Simulation summary

compound; space group; method; remark; result
LiZnSb; F-43m; r2SCAN; signs depend on the cell's orientation; second-harmonic coefficient (d14) -220 pm/V
GeO₅Sn₃; P2₁; r2SCAN; signs depend on the cell's orientation; "second-harmonic coefficient (d14) 2.57 pm/V; second-harmonic coefficient (d22) -1.17 pm/V; second-harmonic coefficient (d16) 0.80 pm/V; second-harmonic coefficient (d23) -0.22 pm/V"
BeLi₂O₄Si; Pc; r2SCAN; signs depend on the cell's orientation; "second-harmonic coefficient (d11) -0.48 pm/V; second-harmonic coefficient (d31) 0.15 pm/V; second-harmonic coefficient (d32) -0.08 pm/V; second-harmonic coefficient (d12) -0.02 pm/V; second-harmonic coefficient (d33) -0.01 pm/V; second-harmonic coefficient (d13) 0.01 pm/V"
CsSi(P2O7)F; P21; r2SCAN; signs depend on the cell's orientation; "second-harmonic coefficient (d22) 0.42 pm/V; second-harmonic coefficient (d23) -0.35 pm/V; second-harmonic coefficient (d16) -0.16 pm/V; second-harmonic coefficient (d14) -0.06 pm/V"